intermetallic LaCu2 (P6/mmm)
functional: r2SCAN
lattice vibrational entropy at 50 K: 19.5 J/(mol K)
lattice vibrational entropy at 100 K: 53.1 J/(mol K)
lattice vibrational entropy at 200 K: 99.0 J/(mol K)
lattice vibrational entropy at 298 K: 127.5 J/(mol K)
lattice vibrational entropy at 600 K: 179.1 J/(mol K)
lattice vibrational entropy at 1000 K: 217.2 J/(mol K)

SrPtSbO6 (P312)
functional: r2SCAN
lattice vibrational entropy at 50 K: 18.0 J/(mol K)
lattice vibrational entropy at 100 K: 54.9 J/(mol K)
lattice vibrational entropy at 200 K: 128.7 J/(mol K)
lattice vibrational entropy at 298 K: 190.8 J/(mol K)
lattice vibrational entropy at 600 K: 326.7 J/(mol K)
lattice vibrational entropy at 1000 K: 435.6 J/(mol K)

GeSi2Se6 (C2/c)
functional: r2SCAN+rVV10
lattice vibrational entropy at 50 K: 50.4 J/(mol K)
lattice vibrational entropy at 100 K: 123.3 J/(mol K)
lattice vibrational entropy at 200 K: 234.0 J/(mol K)
lattice vibrational entropy at 298 K: 311.4 J/(mol K)
lattice vibrational entropy at 600 K: 459.9 J/(mol K)
lattice vibrational entropy at 1000 K: 572.4 J/(mol K)

cesium strontium uranium telluride (Cs3Sr2UTe6) (C2/m)
functional: r2SCAN+rVV10
lattice vibrational entropy at 50 K: 137 J/(mol K)
lattice vibrational entropy at 100 K: 296 J/(mol K)
lattice vibrational entropy at 200 K: 490 J/(mol K)
lattice vibrational entropy at 298 K: 606 J/(mol K)
lattice vibrational entropy at 600 K: 814 J/(mol K)
lattice vibrational entropy at 1000 K: 967 J/(mol K)

intermetallic Th2Pd2In (P4/mbm)
functional: r2SCAN
lattice vibrational entropy at 50 K: 43.0 J/(mol K)
lattice vibrational entropy at 100 K: 107.0 J/(mol K)
lattice vibrational entropy at 200 K: 186.5 J/(mol K)
lattice vibrational entropy at 298 K: 235.0 J/(mol K)
lattice vibrational entropy at 600 K: 321.5 J/(mol K)
lattice vibrational entropy at 1000 K: 385.0 J/(mol K)

Ruddlesden-Popper dibarium stannate (Ba2SnO4) (I4/mmm)
functional: r2SCAN
lattice vibrational entropy at 50 K: 16.8 J/(mol K)
lattice vibrational entropy at 100 K: 56.7 J/(mol K)
lattice vibrational entropy at 200 K: 130.2 J/(mol K)
lattice vibrational entropy at 298 K: 185.5 J/(mol K)
lattice vibrational entropy at 600 K: 296.8 J/(mol K)
lattice vibrational entropy at 1000 K: 383.6 J/(mol K)

intermetallic La3Pt4 (R-3)
functional: r2SCAN
lattice vibrational entropy at 50 K: 79.8 J/(mol K)
lattice vibrational entropy at 100 K: 174.3 J/(mol K)
lattice vibrational entropy at 200 K: 287.7 J/(mol K)
lattice vibrational entropy at 298 K: 356.3 J/(mol K)
lattice vibrational entropy at 600 K: 477.4 J/(mol K)
lattice vibrational entropy at 1000 K: 566.3 J/(mol K)

yttrium chromium tungsten oxide (YCrW2O8) (P2/c)
functional: r2SCAN+U
lattice vibrational entropy at 50 K: 13 J/(mol K)
lattice vibrational entropy at 100 K: 50 J/(mol K)
lattice vibrational entropy at 200 K: 139 J/(mol K)
lattice vibrational entropy at 298 K: 220 J/(mol K)
lattice vibrational entropy at 600 K: 397 J/(mol K)
lattice vibrational entropy at 1000 K: 542 J/(mol K)